| formula | symmetry | theory | reflectance (450 nm) [%] | reflectance (550 nm) [%] | reflectance (633 nm) [%] | reflectance (650 nm) [%] |
|---|---|---|---|---|---|---|
| Ti3Au2Al | P4/mmm | r2SCAN meta-GGA | 51 | 51 | 51 | 51 |